Compound	Symmetry	Case	Theory	Lowest optical-branch frequency at the BZ center (negative for an imaginary mode) [cm-1]
Cs2MgH4	I4/mmm	+0.8% uniaxial strain along [100]	PBEsol	62.28
YSc4AlN6	P-3m1	-	LDA	111.3